Computed values

Compound	Space group	Functional	Remark	Result
As$_3$AuSn$_2$	Cc	r2SCAN + SOC	The undoped crystal's own electrons and holes change the coefficient by 10 μV/K or more up to 10²⁰ per cm³ at 300 K, up to 10²⁰ at 600 K and up to 10²¹ at 900 K, and the second set's often at heavier doping and lower temperature too. Those values, of which some even have their sign reversed, hang on the overlap, and on giving electrons and holes the same relaxation time. r2SCAN can close a real gap. HSE06 gives these bands no gap	undoped electrical conductivity over relaxation time along the best-conducting direction at 300 K 56 ×10¹⁸ per Ω m s; undoped electrical conductivity over relaxation time along the best-conducting direction at 600 K 59 ×10¹⁸ per Ω m s; undoped electrical conductivity over relaxation time along the best-conducting direction at 900 K 66 ×10¹⁸ per Ω m s; σ$_2$/τ (undoped, 300 K) 27 ×10¹⁸ per Ω m s; σ$_2$/τ (undoped, 600 K) 31 ×10¹⁸ per Ω m s; σ$_2$/τ (undoped, 900 K) 37 ×10¹⁸ per Ω m s
Ag$_5$F$_2$S$_4$V	Amm2	r2SCAN + SOC	The undoped crystal's own electrons and holes change the coefficient by 10 μV/K or more up to 10¹⁹ per cm³ at 600 K and up to 10²⁰ at 900 K, and the second set's often at heavier doping and lower temperature too. Those values hang on the gap, and on giving electrons and holes the same relaxation time. r2SCAN usually makes a gap too narrow. HSE06 gives these bands a gap of 1.10 eV	undoped conductivity σ along lattice vector a divided by scattering time τ at 300 K 0.00082 ×10¹⁸ per Ω m s; undoped conductivity σ along lattice vector a divided by scattering time τ at 600 K 0.13 ×10¹⁸ per Ω m s; undoped conductivity σ along lattice vector a divided by scattering time τ at 900 K 0.80 ×10¹⁸ per Ω m s; intrinsic b-axis conductivity per unit relaxation time (σ$_b$/τ) at T = 300 K 0.00058 ×10¹⁸ per Ω m s; intrinsic b-axis conductivity per unit relaxation time (σ$_b$/τ) at T = 600 K 0.12 ×10¹⁸ per Ω m s; intrinsic b-axis conductivity per unit relaxation time (σ$_b$/τ) at T = 900 K 0.94 ×10¹⁸ per Ω m s
BaBi$_2$Mg$_2$	P$\bar{3}$m1	HSE06 + SOC	-	undoped conductivity σ along lattice vector a divided by scattering time τ at 300 K 5.1e-05 ×10¹⁸ per Ω m s; undoped conductivity σ along lattice vector a divided by scattering time τ at 600 K 0.032 ×10¹⁸ per Ω m s; undoped conductivity σ along lattice vector a divided by scattering time τ at 900 K 0.38 ×10¹⁸ per Ω m s; σ$_{cc}$/τ at zero doping and T = 600 K 0.017 ×10¹⁸ per Ω m s; σ$_{cc}$/τ at zero doping and T = 900 K 0.19 ×10¹⁸ per Ω m s
K2GeAs2	Ibam	HSE06 + SOC	-	intrinsic conductivity normalised by the relaxation time τ at 900 K 0.00060 ×10¹⁸ per Ω m s
Se$_4$SnTe	P2/m	HSE06 + SOC	-	intrinsic conductivity normalised by the relaxation time τ at 300 K 0.030 ×10¹⁸ per Ω m s; intrinsic conductivity normalised by the relaxation time τ at 600 K 0.73 ×10¹⁸ per Ω m s; intrinsic conductivity normalised by the relaxation time τ at 900 K 2.6 ×10¹⁸ per Ω m s
orthorhombic tin(II) tungstate	-	r2SCAN + SOC	The undoped crystal's own electrons and holes change the coefficient by 10 μV/K or more up to 10¹⁸ per cm³ at 900 K, and the second set's often at heavier doping and lower temperature too. Those values hang on the gap, and on giving electrons and holes the same relaxation time. r2SCAN usually makes a gap too narrow. HSE06 gives these bands a gap of 2.05 eV	intrinsic conductivity normalised by the relaxation time τ at 900 K 0.0018 ×10¹⁸ per Ω m s
GaTe$_3$Y	Ama2	r2SCAN + SOC	The undoped crystal's own electrons and holes change the coefficient by 10 μV/K or more up to 10¹⁸ per cm³ at 600 K and up to 10¹⁹ at 900 K, and the second set's often at heavier doping and lower temperature too. Those values hang on the gap, and on giving electrons and holes the same relaxation time. r2SCAN usually makes a gap too narrow. HSE06 gives these bands a gap of 0.84 eV	intrinsic conductivity normalised by the relaxation time τ at 300 K 6.4e-05 ×10¹⁸ per Ω m s; intrinsic conductivity normalised by the relaxation time τ at 600 K 0.023 ×10¹⁸ per Ω m s; intrinsic conductivity normalised by the relaxation time τ at 900 K 0.21 ×10¹⁸ per Ω m s
chalcopyrite Ga$_{0.5}$Al$_{0.5}$As	-	r2SCAN + SOC	-	undoped conductivity σ along lattice vector a divided by scattering time τ at 900 K 0.00035 ×10¹⁸ per Ω m s; σ$_{cc}$/τ at zero doping and T = 900 K 0.00034 ×10¹⁸ per Ω m s